Computed values

1. Zr2PdZn3In2 [P-4m2]: MACE-MPA-0 (machine-learned potential) unit cell volume (8 atoms) 144.6 Å³
2. C5H7Cl2N5 [Pnma]: SevenNet-0+D3(BJ) (machine-learned potential) cell volume (76 atoms) 816.4 Å³
3. Na5Co2F12 [P1]: r2SCAN+U volume of the unit cell (19 atoms) 235.6 Å³, volume per atom 12.40 Å³
4. TiCuGe [I4/mmm]: r2SCAN+rVV10 conventional cell volume 171.8 Å³, number of formula units Z 4
5. Ca4SiO2 [I4/mmm]: DFT-r2SCAN cell volume V 555.5 Å³, number of atoms in the cell 28
6. Sc2W5B7 [Cmcm]: DFT-r2SCAN volume of the conventional unit cell 606.5 Å³, number of atoms in the cell 56
7. C26H16Te2 [P21/c]: r2SCAN+D3(BJ) cell volume V 952.6 Å³, number of atoms in the cell 88
8. TaAu3Zn2 [P4/mmm]: DFT-PBEsol cell volume V 95.40 Å³, number of formula units Z 1, volume per atom 15.90 Å³